r²SCAN predicts that MgAu2F12 (C2/c) has a Vzz at the Mg nucleus of -0.50 ×10²¹ V/m², an EFG asymmetry parameter η at the Mg site of 0.10, a Mg quadrupolar coupling magnitude of 2.42 MHz and a highest NQR transition frequency for Mg of 0.723 MHz.

r²SCAN gives ScAgSe2 (R3m) a Vzz at the Ag nucleus of -7.43 ×10²¹ V/m², an EFG asymmetry parameter η at the Ag site of 0.00, a Vzz at the Sc nucleus of -0.113 ×10²¹ V/m², an EFG asymmetry parameter η at the Sc site of 0.00, a Sc quadrupolar coupling magnitude of 0.602 MHz and a highest NQR transition frequency for Sc of 0.129 MHz.